DFT results

| Crystal | Symmetry | System | Method | Result |
|---|---|---|---|---|
| Be2ZnSe2S | Imm2, No. 44 | temperature: 300 | DFT (r2SCAN) | phonon thermal conductivity along the c axis at room temperature from r2SCAN Boltzmann transport calculations 22.90 W/(m·K) |
| Cs2Se2S | Pmn21, No. 31 | temperature: 300 | DFT (r2SCAN) | phonon thermal conductivity along the c axis at room temperature from r2SCAN Boltzmann transport calculations 0.37 W/(m·K) |
| Zn3Mg2Lu2Ba3O11 | F-43m, No. 216 | temperature: 300 | DFT (r2SCAN) | phonon thermal conductivity along the c axis at room temperature from r2SCAN Boltzmann transport calculations 2.03 W/(m·K) |
| spinel Sc2ZnO4 | - | temperature: 300 | DFT (r2SCAN) | phonon thermal conductivity along the c axis at room temperature from r2SCAN Boltzmann transport calculations 15.17 W/(m·K); increase in κ_L from natural abundance to isotopically pure at room temperature in r2SCAN 1.2 % |
| Mg2CaP2 | P-3m1, No. 164 | temperature: 300 | DFT (r2SCAN) | phonon thermal conductivity along the c axis at room temperature from r2SCAN Boltzmann transport calculations 7.74 W/(m·K) |
| ordered Hg0.5Cd0.5Se | P-4m2, No. 115 | temperature: 300 | r2SCAN+rVV10 | phonon thermal conductivity along the c axis at room temperature from r2SCAN Boltzmann transport calculations 0.51 W/(m·K) |
| Mg3Se2S | P-3m1, No. 164 | temperature: 300 | r2SCAN+rVV10 | phonon thermal conductivity along the c axis at room temperature from r2SCAN Boltzmann transport calculations 5.13 W/(m·K) |
| LaOSe | I41/acd, No. 142 | temperature: 300 | DFT (r2SCAN) | phonon thermal conductivity along the c axis at room temperature from r2SCAN Boltzmann transport calculations 1.53 W/(m·K) |
| PtRh3Y3LaSbTe3 | Amm2, No. 38 | temperature: 300 | DFT (r2SCAN) | phonon thermal conductivity along the c axis at room temperature from r2SCAN Boltzmann transport calculations 1.65 W/(m·K) |